G0W0 and the Bethe-Salpeter equation, for the lowest exciton, which may be dark or indirect run on cubic Dy2O3, single point on the r2SCAN geometry (remark: 4f levels left out) finished: calculated opt. band gap = 5.66 eV [experimental value: band gap = 5.0 eV]